Within DFT (r2SCAN), lithium niobite (LiNbO<sub>2</sub>) (P6<sub>3</sub>/mmc) (300 K) is found to have a 50% quantile of the κ<sub>L</sub>-weighted phonon frequency distribution of 184 cm-1 and a 90% quantile of the κ<sub>L</sub>-weighted phonon frequency distribution of 307 cm-1.

Cr<sub>2</sub>GeNiO<sub>6</sub> (R3) (600 K) was studied in r2SCAN+U, where its 50% quantile of the κ<sub>L</sub>-weighted phonon frequency distribution equals 90 cm-1 and its 90% quantile of the κ<sub>L</sub>-weighted phonon frequency distribution equals 195 cm-1.

Within r2SCAN+U, Co<sub>3</sub>CuO<sub>16</sub>P<sub>4</sub> (Pm) (300 K) is found to have a 50% quantile of the κ<sub>L</sub>-weighted phonon frequency distribution of 69 cm-1 and a 90% quantile of the κ<sub>L</sub>-weighted phonon frequency distribution of 183 cm-1.

AgInTe<sub>4</sub>Zn<sub>2</sub> (I-42m) (300 K) was studied in r2SCAN+rVV10, where its 50% quantile of the κ<sub>L</sub>-weighted phonon frequency distribution equals 25 cm-1 and its 90% quantile of the κ<sub>L</sub>-weighted phonon frequency distribution equals 69 cm-1.

Within r2SCAN+U, CK<sub>2</sub>Mn<sub>3</sub>O<sub>11</sub>V<sub>2</sub> (P6<sub>3</sub>/m) (600 K) is found to have a 50% quantile of the κ<sub>L</sub>-weighted phonon frequency distribution of 64 cm-1 and a 90% quantile of the κ<sub>L</sub>-weighted phonon frequency distribution of 252 cm-1.

CoO<sub>6</sub>Si<sub>2</sub>Zn (C2/c) (600 K) was studied in r2SCAN+U, where its 50% quantile of the κ<sub>L</sub>-weighted phonon frequency distribution equals 74 cm-1 and its 90% quantile of the κ<sub>L</sub>-weighted phonon frequency distribution equals 494 cm-1.

β-gallium telluride (600 K) was studied in r2SCAN+rVV10, where its 50% quantile of the κ<sub>L</sub>-weighted phonon frequency distribution equals 42 cm-1 and its 90% quantile of the κ<sub>L</sub>-weighted phonon frequency distribution equals 73 cm-1.

Within DFT (r2SCAN), sulvanite Cu3VS4 (P-43m) (at 600 K) is found to have a 50% quantile of the κ<sub>L</sub>-weighted phonon frequency distribution of 35 cm-1 and a 90% quantile of the κ<sub>L</sub>-weighted phonon frequency distribution of 76 cm-1.